DFT results

Q: What does r²SCAN give for hexagonal SrPd₆SiAs₃ (P6̄m2)?
A: The electrons per atom (filled shells, As 4p) is 3.7 and the band centre from the Fermi level (filled shells, As 4p) is -3.98 eV.

Q: What does r²SCAN give for cubic La₆Sb₄O₁₂Te₃ (Fd3̄m)?
A: The mean Bader basin volume (La) is 19.5 Å³, the mean Bader basin volume (Sb) is 20.2 Å³, the mean Bader basin volume (O) is 14.2 Å³ and the mean Bader basin volume (Te) is 39.4 Å³.